DFT results

With PET-OMat-S (machine-learned potential), we obtain for AgInCdSiSe4 (I-4) a unit-cell volume (16 atoms) of 473.5 Å³ and a volume per atom of 29.59 Å³.